[r²SCAN + SOC] CaGe₄O₉ [C2], p-type carriers (remark: The holes are so heavy that they may hop rather than move in bands, which the calculation assumes): Seebeck coefficient at 300 K (doping 1e+18 per cm³) = 818 μV/K, Seebeck coefficient at 300 K (doping 1e+19 per cm³) = 619 μV/K, Seebeck coefficient at 300 K (doping 1e+20 per cm³) = 421 μV/K, Seebeck coefficient at 300 K (doping 1e+21 per cm³) = 221 μV/K
[r²SCAN+U] RhCuTeO₆ [C2/c]: field gradient Vzz (Cu) = -21.3 ×10²¹ V/m², field gradient's asymmetry (Cu) = 0.35, quadrupole coupling size (Cu) = 113 MHz, highest NQR line (Cu) = 57.8 MHz, field gradient Vzz (Rh) = 7.66 ×10²¹ V/m², field gradient's asymmetry (Rh) = 0.15
[r²SCAN] MgScLaGe₂ [I4̄m2]: quadrupole coupling size (Sc) = 8.95 MHz, highest NQR line (Sc) = 1.92 MHz, field gradient Vzz (Mg) = 0.45 ×10²¹ V/m², field gradient's asymmetry (Mg) = 0.00, quadrupole coupling size (Mg) = 2.15 MHz, highest NQR line (Mg) = 0.646 MHz
[HSE06 + SOC] wurtzite-stannite HgCu₂GeS₄, mobile electrons: Seebeck coefficient at 600 K (doping 1e+18 per cm³) = -350 μV/K, Seebeck coefficient at 600 K (doping 1e+19 per cm³) = -168 μV/K, Seebeck coefficient at 600 K (doping 1e+20 per cm³) = -55 μV/K